Computed values

At the DFT-PBEsol level, a Cu5NiPt2(11-20) slab (R3m, #160) (film 3.9 angstroms in thickness) shows a net magnetic moment μ of 0.17 μB/atom.